Simulation summary

compound, symmetry, system, functional, result
Sr3ZnPtO6, R-3c, "(10-11) surface, ending in O over SrZn, from the bulk band edges", hybrid DFT (HSE06), surface IP 4.9 eV
VNiPt6, P4/mmm, -, DFT (r2SCAN), C11 348 GPa; C12 189 GPa; C13 190 GPa; C33 354 GPa; C44 118 GPa; C66 127 GPa
monoclinic AgAuTe4, No. 13, -, HSE06 + SOC, "thermoelectric power of the undoped crystal along its lowest-resistivity direction at 300 K -47 uV/K; thermoelectric power of the undoped crystal along its lowest-resistivity direction at 600 K -94 uV/K; thermoelectric power of the undoped crystal along its lowest-resistivity direction at 900 K -54 uV/K; Seebeck coefficient α without doping (second most conductive axis, T = 300 K) 24 uV/K; Seebeck coefficient α without doping (second most conductive axis, T = 600 K) 41 uV/K; Seebeck coefficient α without doping (second most conductive axis, T = 900 K) -4 uV/K"
orthorhombic Sc2HfN3, No. 71, -, DFT (r2SCAN), V/N 11 Å³ per atom